PuHo2Tl3S6 [C2/m, monoclinic] / r2SCAN+rVV10 / electron effective mass along a: 8.5 m0 / electron effective mass along the b axis: 21 m0
C16H15CdClN2O2S [P-1], (010) surface, ending in H over H (out of CH), C (out of CH), H, 3 H, H and 3 C, from the bulk band edges / r2SCAN+rVV10 / surface EA: 3.02 eV
MoN/O-terminated diamond (111) Schottky junction / r2SCAN with HSE06 band edges (remark: this method failed its lab check) / Schottky barrier height for electrons: 3.09 eV / Schottky barrier height for holes: 2.20 eV
GaCu4Te5 [R3m, rhombohedral] / r2SCAN+rVV10 / second-order elastic constant C11: 82.7 GPa / second-order elastic constant C12: 55.6 GPa / second-order elastic constant C13: 46.5 GPa / second-order elastic constant C33: 88.0 GPa / second-order elastic constant C44: 8.9 GPa / second-order elastic constant C14: -5.1 GPa
chalcopyrite ZnSiP2, (102) surface / r2SCAN+rVV10 / surface formation energy: 1.16 J m-2
Fe4Rb2O7 [P-31m, trigonal] / r²SCAN / AFM–PM transition temperature TN: 912 K / TMF: 1260 K / paramagnetic Curie temperature θp: -1180 K / magnon bandwidth: 165 meV / highest magnon speed: 39 km s⁻¹
C11H13Br2N3Ni [P-1, triclinic] / HSE06 / calculated energy band gap: 3.72 eV
In2BiSbO8 [Cmmm, orthorhombic], at 300 K / r²SCAN / cubic anharmonic force as a percentage of the harmonic force at classical thermal displacements: 14 / percentage share of four-phonon interactions in the scattering of heat-conducting phonons: 8 / coherence contribution to lattice thermal conductivity in percent: 2